Task: estimate the r2SCANh result for monoclinic NF3·HF (space group Cm).
Answer: unit-cell volume 157.7 Å³, number of formula units Z 2 and volume per atom 13.14 Å³

Q: What does DFT-r2SCAN give for cubic O7TeZn4 (space group F-43m)?
A: The unit cell volume (48 atoms) is 626.4 Å³ and the volume per atom is 13.05 Å³.